Computed values

Compound & Space group & System & Method & Remark & Result \\
\hline
Al$_5$FeZr & P4/mmm & - & r²SCAN & - & permittivity at 633 nm (ε1) 4.0; permittivity at 633 nm (ε2) 17 \\
InYCl$_4$ & C2/c & - & r²SCAN+rVV10 & - & electron density of states mass 2.8 m_e; effective density of conduction states at 300 K 1.2e+20 per cm³; distance to the next conduction band 0.00 eV; hole mass 2.5 m_e; hole density of states mass 3.0 m_e; effective density of valence states at 300 K 1.3e+20 per cm³ \\
CsB$_3$O$_5$ & P2$_1$2$_1$2$_1$ & mobile holes (h⁺) & HSE06 + SOC & The holes are so heavy that they may hop rather than move in bands, which the calculation assumes & highest power factor over relaxation time (300 K) 6.7 ×10¹⁰ W/(m K² s); highest power factor over relaxation time (600 K) 8.3 ×10¹⁰ W/(m K² s); highest power factor over relaxation time (900 K) 8.0 ×10¹⁰ W/(m K² s) \\
Ni$_{12}$Ti$_3$Si & P4/mmm & - & r²SCAN & - & states at the Fermi level per eV per atom of its element (Ti 3d) 0.079; states at the Fermi level per eV per atom of its element (Ni 3d) 0.085; states at the Fermi level per eV per atom of its element (Si 3p) 0.20 \\
BaV8O21 & P-1 & O vacancy, site 2i at 0.32 0.69 0.74 & r²SCAN with HSE06 band edges & further charges may be stable & transition level above valence band (+2/+1) 2.22 eV; transition level below conduction band (+2/+1) 0.19 eV; transition level below conduction band (+1/0) 0.05 eV \\
Pt$_3$Os on amorphous ZrO$_2$ & - & - & r²SCAN & a learned potential made the glass & work function of the parted electrode 5.23 eV; unrelaxed work of separation 1.55 J/m² \\
LaAs3O9 & Cmcm & - & r²SCAN & - & mean electron mass 0.42 m_e \\
PtRhNiMn & Pmmm & - & r²SCAN + SOC & - & spin magnetisation 0.28 T \\